{"compound": "MnSn2O6", "space_group": "P4_2/mnm", "method": "r2SCAN+U", "single-axis rms displacement u_rms (Mn, 0 K) [Å]": 0.033, "single-axis rms displacement u_rms (Sn, 0 K) [Å]": 0.029, "single-axis rms displacement u_rms (O, 0 K) [Å]": 0.053}
{"compound": "FrY3F10", "space_group": "Fm-3m", "method": "r2SCAN", "single-axis rms displacement u_rms (Fr, 0 K) [Å]": 0.034, "single-axis rms displacement u_rms (Y, 0 K) [Å]": 0.035, "single-axis rms displacement u_rms (F, 0 K) [Å]": 0.062}